rVV10 gives BiSbS2Te (P2/m) a cell volume of 288.9 Å³, a number of atoms in the cell of 10 and a volume per atom of 28.89 Å³. DFT-r2SCAN predicts that NaInS<sub>2</sub> (R-3m, No. 166) has a cell volume (hexagonal axes, Z = 3) of 251.1 Å³. DFT-r2SCAN gives BaIn<sub>2</sub>Sn<sub>8</sub> (C2/m, No. 12) a cell volume of 670.6 Å³ and a number of atoms in the cell of 22. rVV10 gives ordered ZrSe<sub>0.75</sub>S<sub>1.25</sub> (Cm, No. 8) a cell volume of 589.9 Å³ and a number of atoms in the cell of 24. DFT-PBEsol predicts that RuNi<sub>3</sub>GeSi<sub>3</sub> (R3, No. 146) has a cell volume (hexagonal axes, 24 atoms) of 284.3 Å³ and a volume per atom of 11.85 Å³. DFT-HSE06 gives Ba<sub>3</sub>Nb<sub>2</sub>Re<sub>2</sub>O<sub>12</sub> (Pn-3m, No. 224) a cell volume (Z = 2) of 514.5 Å³. MACE-MPA-0 (machine-learned potential) gives Mo<sub>6</sub>CoCu (Pm-3, No. 200) a cell volume (8 atoms) of 119.4 Å³. rVV10 predicts that AsTeCl (C2/m, No. 12) has a cell volume (12 atoms) of 337.1 Å³. r²SCAN+rVV10 gives CoNbTe<sub>2</sub> (Cmce, No. 64) a cell volume (Z = 8) of 726.4 Å³ and a volume per atom of 22.70 Å³. DFT-r2SCAN predicts that Mg<sub>3</sub>Zn<sub>3</sub>S<sub>2</sub>Se<sub>2</sub>Te<sub>2</sub> (P1, No. 1) has a cell volume (Z = 1) of 303.3 Å³. BEEF-vdW gives Mg<sub>2</sub>AlNbO<sub>6</sub> (Fm-3m, No. 225) a cell volume (Z = 4) of 443.5 Å³. DFT-HSE06 predicts that Be<sub>5</sub>Si<sub>2</sub>N<sub>6</sub> (Cm, No. 8) has a cell volume of 600.6 Å³ and a number of formula units Z of 6. r²SCAN+rVV10 gives manganese diselenide (R-3m, No. 166) a cell volume (hexagonal axes, 9 atoms) of 193.4 Å³. r²SCAN+rVV10 predicts that Pb<sub>4</sub>AsP<sub>3</sub> (P-3, No. 147) has a cell volume of 467.8 Å³ and a number of formula units Z of 2. DFT (LDA) gives Ca<sub>4</sub>BiSe<sub>2</sub>Cl (I4/mmm, No. 139) a cell volume of 417.2 Å³ and a number of atoms in the cell of 16. r²SCAN+rVV10 predicts that TaO<sub>2</sub>(ClO<sub>2</sub>) (P2<sub>1</sub>, No. 4) has a cell volume (12 atoms) of 171.8 Å³. MS0 gives TaNb2Mo5 (I4/mmm) a cell volume (Z = 2) of 260.0 Å³. PET-OMat-S (machine-learned potential) gives Na2CuSbS4 (Pmm2) a cell volume (Z = 1) of 206.7 Å³. DFT-PBEsol gives Ti<sub>6</sub>Ga<sub>2</sub>C (P4/mmm, No. 123) a cell volume (Z = 1) of 132.6 Å³. PW91 gives Mo<sub>3</sub>Te (Fm-3m, No. 225) a cell volume (Z = 4) of 271.6 Å³. DFT-PBE predicts that La<sub>3</sub>Ti<sub>3</sub>Al<sub>2</sub>C<sub>2</sub> (P4mm, No. 99) has a cell volume of 204.0 Å³ and a number of atoms in the cell of 10. rev-vdW-DF2 gives CsCl-type IrAl a cell volume of 27.16 Å³, a number of formula units Z of 1 and a volume per atom of 13.58 Å³. DFT (LDA) predicts that SiGeN<sub>2</sub>F<sub>2</sub> (Cmmm, No. 65) has a cell volume of 117.4 Å³ and a number of atoms in the cell of 12. r²SCAN+rVV10 gives BaCaSe<sub>2</sub> (R-3m, No. 166) a cell volume (hexagonal axes) of 368.0 Å³ and a number of formula units Z of 3.